Simulation summary

With DFT (r2SCAN), we obtain for Pt6AgAuB2 (P6/mmm, #191) a ρλ along the worst axis of 12.1 ×10⁻¹⁶ Ω m².
With DFT (r2SCAN), we obtain for Ca2YBiO6 (R3) a largest electro-optic tensor element rij of 3.45 pm/V, a maximum electro-optic figure of merit n³r of 29.5 pm/V and a largest electro-optic n³r normalised to the permittivity along the field of 2.19 pm/V.
Calculations on Rb3Sc3PaS8 (R-3m, #166) with r²SCAN+rVV10 yield an EFG tensor eigenvalue Vzz for Rb of -7.21 ×10²¹ V/m², a rubidium electric field gradient (EFG) asymmetry parameter of 0.62, a Rb quadrupolar coupling magnitude of 23.3 MHz, a highest nuclear quadrupole resonance frequency of rubidium of 12.3 MHz, an EFG tensor eigenvalue Vzz for Sc of 0.54 ×10²¹ V/m² and a scandium electric field gradient (EFG) asymmetry parameter of 0.66.
With DFT (r2SCAN), we obtain for ordered Ba0.5Sr0.5Ga2O4 (Imm2, #44) (T = 600 K) an a-axis κph within one 100 nm crystallite of 1.2 W/(m K), a κL ∥ b (within one 100 nm grain) of 1.3 W/(m K) and a lattice thermal conductivity κL of an individual 100 nm crystallite along the c axis of 1.1 W/(m K).
With DFT (r2SCAN), we obtain for Mg2TiVWN5 (P6_3mc, #186) a compression modulus of 249 GPa.
Calculations on Fe6GaAl5 (Cmmm, #65) with DFT (r2SCAN) yield a compression modulus of 140 GPa.
Calculations on PdAu2 (R-3m) with DFT (r2SCAN) yield a heat of formation of -0.06 eV per atom.
With r²SCAN+rVV10 with HSE06 band edges, we obtain for tetragonal AlGaAs2 (100) [zincblende (110)] on top of tetragonal AgInS2 (110) (remark: not checked against measurements) a ΔEv (AlGaAs2 relative to AgInS2) of 0.79 eV and a ΔEc (AlGaAs2 relative to AgInS2) of 1.09 eV.
Calculations on CaInAlS4 (Cmcm) (at 300 K) with DFT (r2SCAN) yield a cubic force at classical thermal amplitudes (% of harmonic) of 20, a percent 4-phonon contribution to τ⁻¹ of heat-carrying phonons of 19 and a percentage of lattice thermal conductivity from wave-like tunnelling of 4.
With r²SCAN+rVV10, we obtain for Li4TmY3Te8 (R-3m, #166) a mh (∥ ab) of 0.87 mₑ and a hole effective mass along c of 0.35 mₑ.
Calculations on Mg3ReN4 (Pmn21) with DFT (r2SCAN) yield a distance between the nearest rhenium and nitrogen atoms of 1.86 Å and a distance between the nearest magnesium and nitrogen atoms of 2.06 Å.
Calculations on interstitial H in Cu2GaBS4 (I-4) (in the growth that favours it most) with r²SCAN with HSE06 band edges yield an E_f(q = +1, EF = E_VBM) of 0.94 eV, an E_f(q = 0, EF = E_VBM) of 2.34 eV and an E_f(q = -1, EF = E_VBM) of 3.27 eV.
Calculations on PdRuO4 (Cmmm) with DFT (r2SCAN) yield an AFM ordering temperature (TN) of 252 K, a MFA critical temperature Tc of 429 K, a bandwidth of the spin-wave dispersion of 146 meV, a speed of the fastest magnons of 61 km/s and a slowest magnon speed of 21 km/s.
Calculations on amorphous Ti–Zr–Cu alloy (70 at.% Ti, 22 at.% Zr and 8 at.% Cu) with DFT (r2SCAN) (remark: a learned potential made the glass) yield a density of 5.349 g/cc, a mean coordination number of 12.077, an avg. bond length of 2.937 Å and an E_form of 0.107 eV per atom.
With PET-OMAD-S+D3(BJ) (machine-learned potential), we obtain for ZrTiSnS6 (P3m1, #156) (-2% uniaxial deformation along [11-20]) a lowest ω_opt(Γ) (< 0 if imaginary) of 34.32 cm⁻¹.
Calculations on RbK2Au3Sb2 (R-3m) with r²SCAN+rVV10 yield an energy above the convex hull of 0.0 meV per atom, an E_coh of 2.98 eV per atom, a density of 6.88 g/cc and a formation enthalpy with spin-orbit coupling of -0.510 eV per atom.
Calculations on Na3HoTm2S6 (C2/m, #12) with DFT (r2SCAN) (remark: 4f levels left out) yield an energy above the convex hull of 0.0 meV per atom and a density of 4.80 g/cc.
Calculations on LiRhSe2 (P-3m1, #164) with DFT (r2SCAN) yield an atomic volume of 18.0 Å^3/atom.
With DFT (r2SCAN), we obtain for Bi7Cu4S12 (C2/m, #12) a sulfur 3p band centre (filled states only, Fermi level at zero) of -4.42 eV.
With r²SCAN+U, we obtain for Sr6FeRu2O12 (C2/m, #12) a Fe 3d orbital occupancy per atom of 5.7, an iron 3d band centre (filled states only, Fermi level at zero) of -6.75 eV, a Ru 4d orbital occupancy per atom of 5.7, a ruthenium 4d band centre (filled states only, Fermi level at zero) of -4.82 eV, an O 2p orbital occupancy per atom of 5.2 and an oxygen 2p band centre (filled states only, Fermi level at zero) of -3.78 eV.
Calculations on CaI2 (P-3m1, #164) with perturbation theory (r²SCAN) yield an electronic relative permittivity εel provided to AMSET of 3.6.
Calculations on Sb2SiTe4 (R-3m, #166) with r²SCAN+rVV10 yield a mh (∥ ab) of 0.055 mₑ and a hole effective mass along c of 0.47 mₑ.
Calculations on the interface of Ga0.625In0.375As with Ga0.5Al0.5As on In0.125Al0.875As(001) with HSE06+SOC yield a ΔEc (Ga0.5Al0.5As relative to Ga0.625In0.375As) of 0.730 eV, a ΔEv (Ga0.625In0.375As relative to Ga0.5Al0.5As) of 0.348 eV, a calculated Eg(In0.375Ga0.625As) of 0.788 eV and a calculated Eg(Al0.5Ga0.5As) of 1.87 eV.
Calculations on α-SnWO4 with DFT (r2SCAN) yield a Sn 5s orbital occupancy per atom of 1.7, a band center ε_5s − E_VBM of occupied Sn states of -3.61 eV, a Sn 5p orbital occupancy per atom of 1.0, a band center ε_5p − E_VBM of occupied Sn states of -3.47 eV, a W 5d orbital occupancy per atom of 3.1 and a band center ε_5d − E_VBM of occupied W states of -5.66 eV.
Calculations on a-Al0.6Zr0.26Mg0.14Ox with r²SCAN+rVV10 (remark: a learned potential made the glass) yield a specific heat capacity in the harmonic approximation at 500 K of 0.801 J g⁻¹ K⁻¹ and a specific heat capacity in the harmonic approximation at 600 K of 0.838 J g⁻¹ K⁻¹.
With r²SCAN with HSE06 band edges, we obtain for H vacancy in Ba(OH)Br (Pnma) a zero-phonon energy for electron capture at a centre of charge 0 of 3.54 eV, a reorganisation energy λ for electron capture by a centre of charge 0 of 1.35 eV, an average phonon energy ⟨ħω⟩ for electron trapping at a defect of charge 0 of 22 meV, a Huang–Rhys factor (lower bound) for electron capture in the 0 charge state of 62.9, a classical electron capture barrier for charge state 0 of 0.88 eV and a photoluminescence peak energy for radiative recombination of a conduction-band electron with the defect in charge state 0 of 2.18 eV.
With r²SCAN+U+rVV10, we obtain for a CrF5(100) slab (Pbcm, #57) (top layer F, then F and Cr) a γ_surf of 0.11 J m-2.
Calculations on Mo_Nb in RbB2NbO6 (Pmn2_1, #31) (on 1 of 4 sublattice sites) with DD-RSH-CAM (remark: doubtful) yield a calculated widest gap in the density of states around EF of 4.566 eV.
With r²SCAN+rVV10, we obtain for the (110) surface of HfSe3 (Cmcm) (ending in Se over Hf) an outward relaxation of surface Se atoms relative to the slab center of 0.00 Å.
With DFT (r2SCAN), we obtain for a neutral La vacancy in La5Nb2O12 (C2/m) (site 4i at 0.31 0 0.67, La-rich) (remark: Another defect let the crystal relax to a form that is 5 meV per atom lower, so the crystal is unstable at 0 K) an E_f (unrelaxed) of 10.84 eV and a change in net magnetisation of 1 μ_B.
Calculations on an ordered Mg0.5Zn0.5O(10-14) slab (R-3m, #166) (top layer MgZnO2, then MgZnO2, from the bulk band edges) with DFT (r2SCAN) yield a surface IP of 5.36 eV.
Calculations on LiSrP (R-3m) with DFT-PBEsol yield a lowest ω_opt(Γ) (< 0 if imaginary) of 53.84 cm⁻¹, an average κL at 300 K of 5.484 W/(m K), a lattice contribution to the thermal conductivity normal to the c axis at 300 K of 6.468 W/(m K), a lattice thermal conductivity κL along c at 300 K of 3.516 W/(m K) and a Tr(κL)/3 at 300 K with zero isotopic mass variance of 5.518 W/(m K).